First-principles data

crystal, space group, method, remark, net moment per formula unit [μB]
Co4Ni4CuRu5, "Pm, monoclinic", DFT-PBEsol, another spin order may be lower, 4.52
Ti5MoPt4, "P4/mmm, tetragonal", DFT (r2SCAN), -, 0.00